When CuSbSn (F-43m) is calculated with DFT-r2SCAN, the Voigt–Reuss–Hill shear modulus is 14.48 GPa, the Young's modulus E in the Hill approximation is 40.56 GPa, the stiffness matrix element C11 is 120.0 GPa, the stiffness matrix element C12 is 41.73 GPa, the stiffness matrix element C44 is 6.32 GPa and the Poisson's ratio (Hill) is 0.400.

When AgZnSbO4 (I-4, No. 82) is calculated with SevenNet-0 (machine-learned potential), the Voigt–Reuss–Hill shear modulus is 13.45 GPa, the Young's modulus E in the Hill approximation is 36.49 GPa, the stiffness matrix element C11 is 64.40 GPa, the stiffness matrix element C12 is 45.26 GPa, the stiffness matrix element C13 is 34.98 GPa and the stiffness matrix element C33 is 41.80 GPa.

When InGa2N2As (Imm2, No. 44) is calculated with PET-OMAD-S (machine-learned potential), the Voigt–Reuss–Hill shear modulus is 45.24 GPa, the Young's modulus E in the Hill approximation is 119.8 GPa, the Poisson's ratio (Hill) is 0.324, the vL (polycrystal) is 5.221 km/s, the speed of sound (shear waves, polycrystal) is 2.666 km/s and the Debye temperature (elastic) is 356.4 K.

We ran PET-OMat-S (machine-learned potential) on VRuCoAl (P4mm, No. 99) and found that its Voigt–Reuss–Hill shear modulus is 99.40 GPa, its Young's modulus E in the Hill approximation is 255.6 GPa, its stiffness matrix element C11 is 317.4 GPa, its stiffness matrix element C12 is 136.7 GPa, its stiffness matrix element C13 is 145.1 GPa and its stiffness matrix element C33 is 298.3 GPa.

When Au2CuAl (P4/mmm, No. 123) is calculated with PET-OMAD-S (machine-learned potential), the Voigt–Reuss–Hill shear modulus is 27.68 GPa, the Young's modulus E in the Hill approximation is 77.94 GPa, the stiffness matrix element C11 is 197.4 GPa, the stiffness matrix element C12 is 91.49 GPa, the stiffness matrix element C13 is 136.0 GPa and the stiffness matrix element C33 is 148.2 GPa.

We ran DFT-PBEsol on Ag2HgGeTe4 (I-4, No. 82) and found that its Voigt–Reuss–Hill shear modulus is 14.57 GPa, its Young's modulus E in the Hill approximation is 39.61 GPa, its stiffness matrix element C11 is 59.24 GPa, its stiffness matrix element C12 is 40.56 GPa, its stiffness matrix element C13 is 41.42 GPa and its stiffness matrix element C33 is 57.42 GPa.

We ran SevenNet-0 (machine-learned potential) on Zn2CdAl2Se6 (P1, No. 1) and found that its Voigt–Reuss–Hill shear modulus is 17.36 GPa, its Young's modulus E in the Hill approximation is 44.27 GPa, its maximum zone-centre phonon frequency ω_max of the modelled cell is 328.0 cm^-1, its mixing energy relative to Zn3Al2Se6 and Cd3Al2Se6 in the R3 structure is 1.315 meV per atom, its Poisson's ratio (Hill) is 0.275 and its vL (polycrystal) is 3.532 km/s.

We ran PET-OMat-S (machine-learned potential) on Zr4CoNi (I422, No. 97) and found that its Voigt–Reuss–Hill shear modulus is 16.32 GPa, its Young's modulus E in the Hill approximation is 46.56 GPa, its stiffness matrix element C11 is 136.7 GPa, its stiffness matrix element C12 is 128.3 GPa, its stiffness matrix element C13 is 79.17 GPa and its stiffness matrix element C33 is 126.7 GPa.

When YScO3 (R3c, No. 161) is calculated with DFT-r2SCAN, the Voigt–Reuss–Hill shear modulus is 77.59 GPa, the Young's modulus E in the Hill approximation is 199.9 GPa, the stiffness matrix element C11 is 305.1 GPa, the stiffness matrix element C12 is 146.8 GPa and the stiffness matrix element C13 is 95.42 GPa.

We ran PET-OMAD-S (machine-learned potential) on Zr2Ta2Rh (I4/mmm, No. 139) and found that its Voigt–Reuss–Hill shear modulus is 45.47 GPa, its Young's modulus E in the Hill approximation is 123.7 GPa, its stiffness matrix element C11 is 197.2 GPa, its stiffness matrix element C12 is 129.1 GPa, its stiffness matrix element C13 is 117.9 GPa and its stiffness matrix element C33 is 206.2 GPa.

When Pb2Sn4Se5Te (P3m1, No. 156) is calculated with PET-OMAD-S (machine-learned potential), the Voigt–Reuss–Hill shear modulus is 22.96 GPa, the Young's modulus E in the Hill approximation is 59.03 GPa, the stiffness matrix element C11 is 75.28 GPa, the stiffness matrix element C12 is 22.73 GPa, the stiffness matrix element C13 is 38.91 GPa and the stiffness matrix element C33 is 61.76 GPa.

We ran PET-OMat-S (machine-learned potential) on Ru3NiSi2 (P-4m2) and found that its Voigt–Reuss–Hill shear modulus is 40.88 GPa, its Young's modulus E in the Hill approximation is 114.9 GPa, its stiffness matrix element C11 is 251.9 GPa, its stiffness matrix element C12 is 198.7 GPa, its stiffness matrix element C13 is 155.1 GPa and its stiffness matrix element C33 is 308.1 GPa.

We ran MACE-MPA-0 (machine-learned potential) on ZrTlAl2 (P4/mmm, No. 123) and found that its Voigt–Reuss–Hill shear modulus is 42.20 GPa, its Young's modulus E in the Hill approximation is 109.2 GPa, its stiffness matrix element C11 is 123.5 GPa, its stiffness matrix element C12 is 67.16 GPa, its stiffness matrix element C13 is 66.92 GPa and its stiffness matrix element C33 is 145.7 GPa.

We ran PET-OMat-S (machine-learned potential) on TiTaNbAl5 (P4/mmm, No. 123) and found that its Voigt–Reuss–Hill shear modulus is 62.30 GPa, its Young's modulus E in the Hill approximation is 160.1 GPa, its stiffness matrix element C11 is 169.9 GPa, its stiffness matrix element C12 is 114.6 GPa, its stiffness matrix element C13 is 92.47 GPa and its stiffness matrix element C33 is 177.1 GPa.

When In5AgSeS7 (R3m, No. 160) is calculated with PET-OMat-S (machine-learned potential), the Voigt–Reuss–Hill shear modulus is 18.35 GPa, the Young's modulus E in the Hill approximation is 49.81 GPa, the stiffness matrix element C11 is 94.22 GPa, the stiffness matrix element C12 is 45.94 GPa, the stiffness matrix element C13 is 36.31 GPa and the stiffness matrix element C33 is 99.35 GPa.

We ran MACE-MPA-0 (machine-learned potential) on FeRh3Al2 (P4/mmm) and found that its Voigt–Reuss–Hill shear modulus is 92.63 GPa, its Young's modulus E in the Hill approximation is 242.0 GPa, its stiffness matrix element C11 is 309.3 GPa, its stiffness matrix element C12 is 137.3 GPa, its stiffness matrix element C13 is 173.6 GPa and its stiffness matrix element C33 is 287.7 GPa.

When WPd4 (I4/m, No. 87) is calculated with SevenNet-l3i5 (machine-learned potential), the Voigt–Reuss–Hill shear modulus is 54.91 GPa, the Young's modulus E in the Hill approximation is 151.0 GPa, the stiffness matrix element C11 is 273.4 GPa, the stiffness matrix element C12 is 160.5 GPa, the stiffness matrix element C13 is 176.1 GPa and the stiffness matrix element C33 is 235.1 GPa.

When Sn5Ge4Si3 (Cm, No. 8) is calculated with PET-OMat-S (machine-learned potential), the Voigt–Reuss–Hill shear modulus is 29.11 GPa, the Young's modulus E in the Hill approximation is 72.87 GPa, the Poisson's ratio (Hill) is 0.252, the HV (empirical estimate) is 4.395 GPa, the vL (polycrystal) is 4.274 km/s and the speed of sound (shear waves, polycrystal) is 2.462 km/s.

When Mg2Sn2PAs3 (C2) is calculated with PET-OMAD-S (machine-learned potential), the Voigt–Reuss–Hill shear modulus is 21.98 GPa, the Young's modulus E in the Hill approximation is 57.75 GPa, the Poisson's ratio (Hill) is 0.314, the vL (polycrystal) is 4.397 km/s, the speed of sound (shear waves, polycrystal) is 2.290 km/s and the Debye temperature (elastic) is 254.8 K.

When BeCdSnO4 (I-4) is calculated with DFT-r2SCAN, the Voigt–Reuss–Hill shear modulus is 36.06 GPa, the Young's modulus E in the Hill approximation is 95.86 GPa, the stiffness matrix element C11 is 173.9 GPa, the stiffness matrix element C12 is 93.21 GPa and the stiffness matrix element C13 is 71.02 GPa.

When TaW2Ru2 (I4/mmm, No. 139) is calculated with MACE-MPA-0 (machine-learned potential), the Voigt–Reuss–Hill shear modulus is 46.17 GPa, the Young's modulus E in the Hill approximation is 130.7 GPa, the stiffness matrix element C11 is 275.1 GPa, the stiffness matrix element C12 is 263.9 GPa, the stiffness matrix element C13 is 228.1 GPa and the stiffness matrix element C33 is 324.0 GPa.

When Ga4BAs3Sb2 (R3m) is calculated with DFT-PBEsol, the Voigt–Reuss–Hill shear modulus is 35.31 GPa, the Young's modulus E in the Hill approximation is 89.69 GPa, the stiffness matrix element C11 is 108.4 GPa, the stiffness matrix element C12 is 44.87 GPa, the stiffness matrix element C13 is 33.81 GPa and the stiffness matrix element C33 is 145.6 GPa.

We ran PET-OMat-S (machine-learned potential) on Zn3Ga2O6 (R3m, No. 160) and found that its Voigt–Reuss–Hill shear modulus is 49.42 GPa, its Young's modulus E in the Hill approximation is 133.6 GPa, its stiffness matrix element C11 is 217.4 GPa, its stiffness matrix element C12 is 136.2 GPa, its stiffness matrix element C13 is 96.23 GPa and its stiffness matrix element C33 is 257.4 GPa.

When ScGa4AlN6 (P3m1) is calculated with PET-OMAD-S (machine-learned potential), the Voigt–Reuss–Hill shear modulus is 79.33 GPa, the Young's modulus E in the Hill approximation is 206.4 GPa, the stiffness matrix element C11 is 312.6 GPa, the stiffness matrix element C12 is 113.4 GPa, the stiffness matrix element C13 is 88.61 GPa and the stiffness matrix element C33 is 351.9 GPa.